Simulation summary

Crystal & Space group & System & Functional & Result \\
\hline
Ag2HgTeBr2 & Cmc21 & - & r2SCAN+rVV10 & energy above hull 33 meV/atom; cohesive energy 2.43 eV/atom; density 6.97 g/cm³; formation energy with spin-orbit coupling -0.332 eV/atom \\
Sr2ZnAsP & Cmc21 & valence-band holes & HSE06 with spin–orbit coupling & Seebeck coefficient at 900 K (doping 1e+18 per cm³) 614 μV/K; Seebeck coefficient at 900 K (doping 1e+19 per cm³) 418 μV/K; Seebeck coefficient at 900 K (doping 1e+20 per cm³) 236 μV/K; Seebeck coefficient at 900 K (doping 1e+21 per cm³) 100 μV/K \\
PaPdPN & P4/nmm & - & DFT-r2SCAN & nearest neighbours (Pa–N) 2.29 Å; nearest neighbours (Pd–P) 2.44 Å \\
Mg2WMoN4 & P-6m2 & - & DFT-r2SCAN & formation energy -1.07 eV/atom \\